Calculated properties

crystal & space group & system & method & remark & result & lab value \\
\hline
GdZnPO & R$\bar{3}$m & - & r2SCAN+rVV10 & - & largest atomic magnetic moment 6.85 μ_B; net magnetization 0.00 T; E(lowest non-FM order) − E(FM) -5 meV per magnetic atom & - \\
EuAuSi & P6$_{3}$/mmc & - & DFT (r2SCAN) & - & ρ$_{calc}$ 9.08 g/cc; signed distance to the hull of all other phases (positive above) 18 meV/atom; cohesive energy (E$_{coh}$) 4.19 eV per atom; D(E$_{F}$) 1.07 per eV per atom & - \\
Ga$_{2}$AlP$_{2}$N & Cm & - & DFT (PBEsol) & - & ρ$_{calc}$ 4.007 g/cc; mean nearest-neighbor separation 2.077 Å; lattice parameter a 12.03 Å; b 3.626 Å; lattice parameter c 5.071 Å; lattice parameter β (conventional cell) 114.7 deg & - \\
titanium orthosilicate & I4$_{1}$/amd & - & DFT (r2SCAN) & - & magnetic moment per atom 0.0 μ_B/atom & - \\
La$_{9}$Pd$_{4}$Pt$_{2}$ & P1 & - & rSCAN & doubtful: it includes the strain energy of another functional's geometry & formation energy from the elements -0.8 eV per atom & - \\
wurtzite CdTe & P63mc & - & DFT (PBEsol) & - & lowest Γ-point phonon frequency excluding acoustic modes (imaginary reported as negative) 27.56 1/cm & - \\
Hg$_{3}$AsSe$_{4}$I & P6$_{3}$mc & - & the Wannier-Mott model (on r2SCAN's masses and permittivity) & - & a$_{exc}$ (Wannier-Mott) 31.8 Å; Wannier-Mott exciton binding energy 0.026 eV & - \\
K$_{2}$(IO$_{3}$)(NO$_{3}$) & R3 & - & DFT (r2SCAN) & - & static k value 6 & - \\
Ag2CuIn & I-4m2 & on the lattice of Ag2CuAl & PBE+D3 & - & average DOS within approximately ±0.2 eV of the Fermi level 0.288 states/eV per atom & - \\
HfNF & I4/mmm & - & DFT (r2SCAN) & - & formation energy from the elements -2.8 eV per atom & - \\
Ba$_{2}$Sr$_{3}$Zn$_{7}$ & P$\bar{6}$2m & - & r2SCAN, for the best-conducting or the mean polarisation & - & energy ħω_pl of the lowest plasma resonance (highest-conductivity or mean polarisation) 9.40 eV & - \\
KAg2VS4 & Pma2 & - & r2SCAN+rVV10 & - & atomic volume 27 Å3/atom & - \\
cubic antiperovskite K$_{3}$OI & - & - & r2SCAN+rVV10 & - & pressure coefficient of the mean refractive index 6.01 10⁻³ per GPa; highest photoelastic stress coefficient 3.2 per TPa; max. AOFM for longitudinal acoustic waves 0.81 10⁻¹⁵ s³/kg; maximum Brillouin figure of merit n⁷p²/(ρv) 20.6 10⁻⁹ m² s/kg & - \\
Mn$_{4}$RuPd$_{3}$ & I4/mmm & double counting: fixed, kelvin: 600 & PBEsol+DMFT at 600 K with a fixed double counting & - & magnetic-ion contribution to the states at the poorer edge of the DMFT gap (0 if there is no gap or a wide band sets it) 0.0 %; DMFT lasting moment m averaged over the Mn sites 3.8 μ_B & - \\
GeZrO4 & Cmmm & +2% uniaxial strain along [010], other dimensions held & DFT (PBEsol) & - & static k value 29 & - \\
Cu$_{3}$PaTe$_{4}$ & P$\bar{4}$3m & - & hybrid DFT (HSE06) & - & theoretical bandgap 1.2 eV & - \\
TiRu & R$\bar{3}$m & - & DFT (PBEsol) & - & ρ$_{calc}$ 8.768 g/cc; mean nearest-neighbor separation 2.635 Å; mean Ru–neighbor distance (8 nearest neighbors) 2.636 Å & - \\
MgZnS2 & P-4m2 & - & TPSS & doubtful: it includes the strain energy of another functional's geometry & ZnS–MgS mixing energy (F$\bar{4}$3m endmembers as reference) 11.72 meV/atom & - \\
LiRh$_{3}$B & Pm$\bar{3}$m & - & DFT (r2SCAN) & - & theoretical bandgap 0.0 eV & - \\
Cu$_{3}$VTe$_{3}$Se & R3m & - & DFT (r2SCAN) & - & effective hole mass m$_{h}$* along the direction of largest mass 0.743 m₀; VB1–VB2 splitting at the VBM 0.19 eV; conduction-band complexity factor 3.0 & - \\
ordered Ge$_{0.375}$Si$_{0.625}$ & R3m & - & hybrid DFT (HSE06) & - & theoretical min. direct gap 1.598 eV & - \\
BaIr$_{2}$In$_{9}$ & P6/mmm & - & DFT (r2SCAN) & - & ρ$_{calc}$ 8.65 g/cc; signed distance to the hull of all other phases (positive above) -14 meV/atom; cohesive energy (E$_{coh}$) 3.55 eV per atom; D(E$_{F}$) 0.16 per eV per atom & - \\
spinel magnesium chromite & - & - & DFT (PBE) & - & magnetic moment per atom 0.0 μ_B/atom & - \\
NaBH4 & R3 & - & DFT (r2SCAN) & - & ρ$_{calc}$ 1.00 g/cc; signed distance to the hull of all other phases (positive above) 22 meV/atom; cohesive energy (E$_{coh}$) 3.13 eV per atom & NaBH4 (face-centred cubic, Fm-3m): density = 1.074 g/cm³ \\